Computed values

With r2SCAN+rVV10, we obtain for CoC6O2N6H8 (C2/m) a mean electron mass of 4.90 m_e.

With DFT (r2SCAN), we obtain for the strontium cadmium phosphide SrCd2P2 (P-3m1) a mean electron mass of 0.18 m_e.

Calculations on the cobalt protactinium rhenium oxide Co2PaReO8 (Cmmm) with r2SCAN+U yield a mean electron mass of 2.10 m_e.

With DFT (r2SCAN), we obtain for AgZnSbO4 (I-4) a mean electron mass of 0.29 m_e.